DFT results

At the r²SCAN level, Nb3VW4 in P4/mmm shows a volume of the unit cell (8 atoms) of 129.8 Å³.
According to WC, potassium azide in P4/mmm, No. 123 has a volume of the unit cell of 69.21 Å³, a number of atoms in the cell of 4 and a volume per atom of 17.30 Å³.
At the HSE06+D3 level, CaPb23O24 in Amm2, No. 38 shows a conventional cell volume of 1827 Å³ and a number of atoms in the cell of 96.
According to PET-MAD-S 1.6 (machine-learned potential), CsCuO2 in Cmcm, No. 63 has a volume of the conventional unit cell (Z = 4) of 348.1 Å³.
At the SCAN+rVV10 level, Sc6Ga2O in Fm-3m, No. 225 shows a unit cell volume (36 atoms) of 663.3 Å³.
According to PET-MAD-S 1.6 (machine-learned potential), BaAu2GaIn in F222, No. 22 has a unit-cell volume of 496.1 Å³ and a number of atoms in the cell of 20.
At the HSE06 level, SrCaNI in R3m shows a unit cell volume (hexagonal axes) of 298.3 Å³ and a number of atoms in the cell of 12.
According to r²SCAN, W2Ru5Al in Amm2, No. 38 has a unit cell volume of 226.1 Å³, a number of formula units Z of 2 and a volume per atom of 14.13 Å³.
At the rev-vdW-DF2 level, AlTe in R3m shows a conventional cell volume (hexagonal axes) of 376.3 Å³ and a number of atoms in the cell of 12.
At the r²SCAN level, CaBi in P63/mmc, No. 194 shows a conventional cell volume (4 atoms) of 139.2 Å³.
At the HSE06 level, HfZr5GaSb2 in Amm2, No. 38 shows a unit-cell volume (18 atoms) of 390.3 Å³ and a volume per atom of 21.68 Å³.
According to BLYP, TiMoN2 in Pmm2, No. 25 has a cell volume V (Z = 1) of 41.01 Å³.